Calculated properties

Formula, Space group, Theory, Result
cubic VCrMnAl, F-43m, r²SCAN, saturation magnetization 0.67 T; spin polarization at the Fermi level -64 %
triclinic TlTiSn2Cl8, P-1, r2SCAN+U+rVV10, saturation magnetization 0.037 T
tetragonal V3Mn4Co, P4/mmm, r²SCAN, saturation magnetization 0.61 T; spin polarization at the Fermi level -5 %
triclinic Gd(NO3)3·6H2O, P-1, r2SCAN+rVV10, saturation magnetization 0.28 T
glaserite-type K3YbV2O8, -, r²SCAN, saturation magnetization 0.052 T
hexagonal FeNi6Zn2, P-62m, r²SCAN, saturation magnetization 0.63 T; spin polarization at the Fermi level -40 %
monoclinic GdAu2(SO4)4, C2/m, r²SCAN, saturation magnetization 0.29 T
KZnCrCl6, P-31c, r2SCAN+U+rVV10, saturation magnetization 0.15 T
monoclinic Bi5Cu2O12, C2/m, r²SCAN, saturation magnetization 0.23 T; spin polarization at the Fermi level -86 %
ZrNi9Al2, P4/mmm, r²SCAN, saturation magnetization 0.13 T; spin polarization at the Fermi level -72 %
hexagonal Ti6RuAs2, P-62m, r²SCAN, saturation magnetization 0.11 T; spin polarization at the Fermi level -10 %
orthorhombic SrNi2In, Pmma, r²SCAN, saturation magnetization 0.033 T; spin polarization at the Fermi level -14 %